DFT results

Within r²SCAN, orthorhombic LiAl(CN₂)₂ (space group Pbcn) is found to have an electronic permittivity of 3.48, an ionic permittivity of 6.46, a refractive index of 1.86, a birefringence of 0.528, a reflectance below the gap of 0.091 and an electronic polarisability of 8.53 Å³ per formula unit. Within RPA+ on HSE06's orbitals, Cuᵢ migration in bixbyite scandium sesquioxide (q = +1) (remark: this method missed its lab check) is found to have a migration barrier (in all three dimensions) of 0.18 eV. Within r²SCAN, monoclinic Cm₃Re₂O₁₀ (space group C2/m) is found to have a formation energy of -2.7 eV/atom. tetragonal RhRuO₄ (space group I4₁md) was studied in HSE06, where its computed least direct gap equals 0.70 eV.